| Compound | Space group | System | Method | Remark | Result |
|---|---|---|---|---|---|
| C8H6CuN8 | C2/c | - | r2SCAN+rVV10 | - | calculated band gap 1.85 eV |
| orthorhombic SrHfTe3 | Pnma | - | r2SCAN+rVV10 | - | plasma frequency 0.38 eV; rms Fermi velocity 2.37 ×10⁵ m/s; resistivity times mean free path 896 ×10⁻¹⁶ Ω m²; lowest plasma frequency 0.20 eV; highest plasma frequency 0.49 eV; resistivity times mean free path along best axis 571 ×10⁻¹⁶ Ω m² |
| cubic La12Co6In | Im-3 | - | DFT-r2SCAN | - | nearest neighbours (Co–Co) 2.26 Å; nearest neighbours (La–Co) 2.80 Å; nearest neighbours (La–In) 3.72 Å |
| BN | - | Al migration by the interstitial mechanism, zinc-blende, charge +1 | RPA+ on r2SCAN's orbitals | At the highest saddle the closed shell isn't the lowest electronic state; this method missed its lab check | migration barrier (in all three dimensions) 4.23 eV |
| orthorhombic C4H4CuN3O3 | Pnma | - | r2SCAN+rVV10 and r2SCAN | - | strongest infrared line 1306 cm-1; strongest infrared line's intensity 1028 km/mol; total infrared intensity 2966 km/mol; highest polar longitudinal frequency 3225 cm-1 |
| monoclinic Sc6As2P3Se | C2/m | - | DFT-r2SCAN | - | mean interband ε2 from 800 to 2500 nm 4.7 |
| tetragonal TiAuGa2 | P4/mmm | on the lattice of TiAuAl2 | BLYP | - | lowest optical phonon at the zone centre (negative if imaginary) 69.78 cm⁻¹ |
| orthorhombic RuIr3O8 | Immm | - | DFT-r2SCAN | - | states at the Fermi level per eV per atom of its element (Ru 4d) 0.81; states at the Fermi level per eV per atom of its element (Ir 5d) 0.71; states at the Fermi level per eV per atom of its element (O 2p) 0.25 |
| CuZn2F8 | C2/m | - | DFT-r2SCAN | - | field gradient Vzz (Cu) -0.53 ×10²¹ V/m²; field gradient's asymmetry (Cu) 0.99; quadrupole coupling size (Cu) 2.81 MHz; highest NQR line (Cu) 1.61 MHz; field gradient Vzz (Zn) -1.91 ×10²¹ V/m²; field gradient's asymmetry (Zn) 0.02 |
| trigonal LaCrTeO6 | P-31c | at 300 K | r2SCAN+U | - | cubic forces at classical thermal displacements percent of harmonic 14; four phonon percent of heat carrying phonons scattering 5; tunnelling percent of conductivity 4 |
| Zr5InSb3 | P63/mcm | - | DFT-r2SCAN | - | interband ε2 (3 eV) 13; interband ε2 (5 eV) 13 |
| monoclinic C10H14N2NiO6 | P21 | - | r2SCAN+rVV10 | - | bulk over shear modulus 1.89; longitudinal sound speed 4.75 km/s; transverse sound speed 2.65 km/s; mean sound speed 2.95 km/s; Debye temperature 412 K; minimum lattice thermal conductivity 1.2 W/(m K) |
| orthorhombic BaSrRu4Ge2AsP | Amm2 | - | DFT-HSE06 | - | formation energy -0.77 eV/atom |
| cubic Ra2NiWO6 | Fm-3m | - | r2SCAN+U | - | net magnetic moment 0.00 μB/atom |
| cubic Li4CrF7 | F-43m | - | r2SCAN+U | - | electron density of states mass 2.9 m_e; effective density of conduction states at 300 K 1.3e+20 per cm³; distance to the next conduction band of its spin 0.30 eV; distance to the conduction bottom of the other spin 1.21 eV; hole mass 17 m_e; hole density of states mass 24 m_e |
| orthorhombic SrLaAgTe2S | Cmcm | - | HSE06 + SOC | - | undoped Seebeck coefficient (900 K) -34 μV/K |